First-principles data

NdAuGa3 [I4mm, tetragonal] by GGA-PBEsol (remark: 4f moments left out) -> net magnetisation per formula unit 0.00 μB
FeGe2F6 [P-1] by optPBE-vdW (remark: another spin order may be lower) -> net magnetisation per formula unit 4.00 μB
Na2Fe2F7 [Imm2, orthorhombic] by PBE+U (remark: another spin order may be lower) -> net magnetisation per formula unit 1.00 μB
Li2Sr2AgAsTe2 [P63/mmc] by r2SCAN+rVV10 -> net magnetisation per formula unit 0.00 μB